Simulation summary

[rVV10] AsSBr in P2_1/m: volume = 25.9 Å³/atom
[r2SCAN meta-GGA] AuSr2O2Cl in R-3m: m_h (∥ ab) = 6.8 m_e
[DSH] TaSe2H in R3m, on the lattice of TaS2H: calculated E_gap = 2.02 eV
[DFT (PBEsol)] HfV2Mn in Immm: volume = 14.1 Å³/atom
[r2SCAN+rVV10 with HSE06 band edges] cubic calcium pyroniobate (110) with a cubic VTc (110) overlayer (remark: this method failed a lab check: a barrier's change between two metals on one substrate): Φ_Bn = 0.613 eV, Φ_Bp = 2.31 eV
[vdW-DF-C09] IrSF in P3m1, at 2 GPa: lowest zone-centre optic mode frequency (negative when imaginary) = 253.3 cm-1
[rMS-RPBEl] LaAuSe2 (lanthanum gold selenide) in C2/m: volume = 32.4 Å³/atom
[r2SCAN+U] Sr3Mn2RhO9 (strontium manganese rhodium oxide) in P-3m1: bulk modulus K = 160 GPa
[r2SCAN meta-GGA] LaIrNi intermetallic in P-6m2 (remark: doubtful: the average over energy may be far from the value at the Fermi level itself, and can even change the other way): DOS within ~0.2 eV of E_F = 0.587 states/eV per atom
[r2SCAN+rVV10] Bi3ScS6 (bismuth scandium sulfide) in P2_1/m: B/G ratio = 3.98, compressional wave velocity = 3.22 km s⁻¹, S-wave velocity V_S = 1.40 km s⁻¹, average sound velocity = 1.58 km s⁻¹, Debye temperature = 163 K, κ_min = 0.40 W/m-K
[r2SCAN meta-GGA] MnCu5Sn2 intermetallic in P4/mmm: unscreened intraband plasma energy = 6.23 eV, smallest principal value of unscreened ħω_p = 6.05 eV, lowest plasmon frequency = 15.06 eV, Q_LSP (−ε′/ε″) at 633 nm = 0.49, solar-weighted absorptance of an optically thick sample = 32 %, visible transmittance T_vis at a film thickness of 10 nm = 25 %
[r2SCAN+rVV10] CaPb3Te4 in Pm-3m: magnetization M = 0.00 Bohr magnetons per atom
[r2SCAN meta-GGA] Cr2MnB2 in P4/mbm: ΔH_f = -0.35 eV/atom
[r2SCAN meta-GGA] ZnPdGaO4 (zinc palladium gallium oxide) in C2/m, at 300 K: median mean free path of heat carriers = 51 nm, median speed of heat-carrying phonons = 3.3 km s⁻¹, τ_median of heat-conducting phonons = 14 ps
[r2SCAN+rVV10] hexagonal BaAg5 (0001)/tetragonal InGaAs2 (100) [zincblende (110)] (remark: this method failed a lab check: work of separation): separation work = 1.22 J m-2
[HSE06 hybrid DFT] YErO2Te in P2_1/m (remark: 4f levels left out): calculated E_gap = 2.60 eV
[r2SCAN meta-GGA] RaCuCmO2(BO3) in P4bm: energy separation to the next valence band of the same spin = 0.33 eV
[r2SCAN+U ΔSCF, scaled to measurement] CsBaI3 (cesium barium iodide) in Pnma: estimated lowest 4f→5d absorption energy of Ce³⁺ = 3.30 eV
[r2SCAN with spin–orbit coupling] SrLa2Ta2N6 in I4/mmm, electrons (remark: The undoped crystal's own electrons and holes change the coefficient by 10 μV/K or more up to 10¹⁹ per cm³ at 600 K and up to 10²⁰ at 900 K, and the second set's often at heavier doping and lower temperature too. Those values hang on the gap, and on giving electrons and holes the same relaxation time. r2SCAN usually makes a gap too narrow. HSE06 gives these bands a gap of 0.84 eV): Seebeck coefficient α for a doping density of 1e+18/cm³ at 900 K = -126 μV/K, Seebeck coefficient α for a doping density of 1e+19/cm³ at 900 K = -181 μV/K, Seebeck coefficient α for a doping density of 1e+20/cm³ at 900 K = -246 μV/K, Seebeck coefficient α for a doping density of 1e+21/cm³ at 900 K = -88 μV/K
[DFT (PBEsol)] AgCuAl2 intermetallic in I-4m2: lowest zone-centre optic mode frequency (negative when imaginary) = 114.1 cm-1, phonon-limited in-plane resistivity ρ_ab at room temperature = 8.149 μΩ·cm, ρ_c (phonon-limited, 300 K) = 10.36 μΩ·cm, λ_e-ph = 0.442, electron mean free path (EMFP) at room temperature = 9.977 nm
[r2SCAN meta-GGA] PtZn2 intermetallic in Pnma: hyperbolic bandwidth = 0.00 eV, mean imaginary dielectric constant ε₂ due to interband transitions at wavelengths of 800 to 2500 nm = 39
[r2SCAN+rVV10] LiTlO in R-3m: effective mass of conduction electrons within the a–b plane = 0.65 m_e, conduction-band effective mass along c = 3.3 m_e
[r2SCAN shifted to the HSE06 gap] Ca2TmPaO6 (calcium thulium protactinium oxide) in R3: refractive index in the long-wavelength limit = 1.88, electronic contribution to the dielectric constant = 3.55, index of refraction n for 589 nm light = 1.91, Δn (long-wavelength limit) = 0.016, birefringence at 589 nm = 0.016, Abbe no. = 45
[HSE06 hybrid DFT] Cd4TeSe3 in R3m, Te on Cd's site, site 3a at 0 0 0.49 (remark: further charges may be stable): ε(+/0) − E_v = 0.12 eV, E_c − ε(+/0) = 0.79 eV
[PET-OMAD-S (machine-learned potential)] CuSi2P3 in Imm2: Hill shear modulus = 49.83 GPa, Young's modulus (Voigt–Reuss–Hill average) = 128.4 GPa, Poisson's ratio from the Hill-averaged bulk and shear moduli = 0.289, polycrystalline longitudinal sound velocity = 7.103 km s⁻¹, transverse wave speed c_T in a polycrystalline solid = 3.869 km s⁻¹, Debye temperature from elastic constants = 493.2 K
[r2SCAN meta-GGA] BaMgGa4 intermetallic in P6/mmm: unscreened intraband plasma energy = 6.02 eV, smallest principal value of unscreened ħω_p = 3.57 eV, lowest plasmon frequency = 11.74 eV, Q_LSP (−ε′/ε″) at 633 nm = 0.45, solar-weighted absorptance of an optically thick sample = 35 %, visible transmittance T_vis at a film thickness of 10 nm = 21 %
[r2SCAN meta-GGA] Ag5Au2Al intermetallic in Pbam: modulus of elasticity in shear = 28 GPa, elastic modulus (E) = 77 GPa
[HSE06 hybrid DFT] Rb3TaO8 in I-42m: calculated minimum direct band gap = 5.53 eV, calculated SOC-corrected band gap = 5.37 eV, crystallographic density D_x = 4.51 g/cm3, formation energy ΔE_cp relative to the most competing phases = 110 meV per atom
[r2SCAN meta-GGA] SrMgSn in Pnma: modulus of elasticity in shear = 30.3 GPa, elastic modulus (E) = 72.4 GPa, Poisson ratio = 0.20, crystallographic density D_x = 4.31 g/cm3, bulk modulus of elasticity = 39.1 GPa, elastic anisotropy (universal index) = 0.44
[SOGGA] Mg2CuAlSe4 (magnesium copper aluminum selenide) in I-42m, +3% biaxial strain in the (100) plane, other dimensions held: lowest zone-centre optic mode frequency (negative when imaginary) = 65.99 cm-1
[r2SCAN+rVV10] Rb2CePaSe4 (rubidium cerium protactinium selenide) in P2/m: DOS(E_F) (with SOC) = 0.51 per eV per atom
[r2SCAN+U] Sr2InNpO6 (strontium indium neptunium oxide) in P2_1/c: volume = 14.6 Å³/atom